First-principles data

| Compound | Space group | Functional | Result |
|---|---|---|---|
| NaCl-type lanthanum monophosphide | - | RPBE | unit cell volume (8 atoms) 227.1 Å³ |
| YSO | Cmce | r2SCAN | unit-cell volume (Z = 8) 398.2 Å³ |
| Nb2TaAl | P4/mmm | r2SCAN | volume of the conventional unit cell 69.60 Å³; number of formula units Z 1 |
| NiNb | #129 | r²SCAN+rVV10 | unit cell volume 57.04 Å³; number of atoms in the cell 4; volume per atom 14.26 Å³ |
| HfWRuC | P-6m2 | PBEsol | unit cell volume (Z = 2) 108.5 Å³; volume per atom 13.56 Å³ |
| GeSb$_2$B$_6$N$_6$Te | #143 | rev-vdW-DF2 | unit cell volume (Z = 1) 249.8 Å³; volume per atom 15.61 Å³ |
| NbTi$_5$N$_6$ | #12 | PBEsol | unit cell volume 228.1 Å³; number of formula units Z 2 |
| AlSc$_5$N$_6$ | #187 | PBEsol | unit cell volume 151.7 Å³; number of formula units Z 1 |
| B3 magnesium monoxide | - | LDA | unit cell volume (8 atoms) 92.49 Å³; volume per atom 11.56 Å³ |
| NaYO2 | P63/mmc | vdW-DF-cx | conventional cell volume 113.0 Å³; number of atoms in the cell 8; volume per atom 14.12 Å³ |
| GaInSc$_2$N$_4$ | #10 | r2SCAN | conventional cell volume (8 atoms) 90.38 Å³; volume per atom 11.30 Å³ |
| InCs$_2$Br$_4$Cl | #107 | PBEsol | cell volume (Z = 2) 623.5 Å³ |
| Sc$_5$SbTe$_4$ | #87 | r2SCAN | volume of the conventional unit cell 510.4 Å³; number of formula units Z 2 |
| Cu$_2$Co | #164 | PET-OMat-S (machine-learned potential) | volume of the unit cell (3 atoms) 34.39 Å³ |
| BiRhYLi | #216 | PBEsol | cell volume (Z = 4) 299.1 Å³ |
| Ge$_3$Si$_5$ | #38 | PET-OMat-S (machine-learned potential) | unit cell volume 344.4 Å³; number of formula units Z 2 |